Simulation summary

formula & space group & case & method & remark & result \\
\hline
rhombohedral AsCTi$_{2}$ & R$\bar{3}$m & - & DFT (r2SCAN) & - & frequency of the lowest Γ-point optical mode (negative values denote imaginary frequencies) 194.6 cm^-1 \\
O$_{2}$W & - & sheet, bilayer, 180° twist, O on top of O & DFT-LDA & - & ionization energy 6.55 eV \\
monoclinic F$_{2}$O$_{4}$STh & C2/c & - & DFT (r2SCAN) & - & net magnetic moment μ 0.00 μ_B/atom \\
tetragonal Fe$_{5}$Si$_{2}$Ti & P4/mmm & - & DFT (r2SCAN) & the magnetic order is undecided & maximum local magnetic moment 2.86 μB; magnetization 0.54 T; absolute spin polarisation at the Fermi level 75 %; energy by which FM order is favored over the best competing order -1 meV per magnetic atom \\